Calculated properties

| crystal | symmetry | system | lab value | method | ν (Hill average) | isotropic aggregate VP [km/s] | vt (polycrystal) [km/s] | Debye temperature from elastic constants [K] |
|---|---|---|---|---|---|---|---|---|
| rock-salt InN | Fm-3m | - | InN (P63mc): Debye temperature = 660 K (calorimetric, fit over narrow temperature range, heat capacity Debye fit) | DFT-LDA | 0.257 | 6.237 | 3.567 | 509.7 |
| KTaO3 | Pm-3m | started as Pm-3m | Poisson's ratio = 0.27, Debye temperature = 594 K (cubic perovskite, from elastic constants) | r2SCAN meta-GGA | 0.236 | 7.480 | 4.399 | 621.2 |
| CaYPt2 | Amm2 | - | - | DFT (PBEsol) | 0.336 | 3.673 | 1.826 | 218.5 |
| Cu7Pb | I4/mmm, tetragonal | on the lattice of Fe7Pb | - | EAM (force field) | 0.450 | 3.974 | 1.197 | 169.4 |
| LiBa2O6Br | Fm-3m, cubic | - | - | DFT (PBEsol) | 0.276 | 5.129 | 2.852 | 403.8 |